When Co2NiPtAl4 (R-3m, #166) is calculated with r2SCAN, the energy above the hull (EAH) is 7 meV atom⁻¹, the atomisation energy per atom is 4.98 eV atom⁻¹, the D(EF) is 0.21 per eV per atom, the bare linear specific-heat coefficient γb is 3.92 mJ/(mol K²), the crystallographic density Dx is 8.01 g cm⁻³ and the formation energy E_f calculated with spin–orbit coupling (SOC) is -0.706 eV atom⁻¹.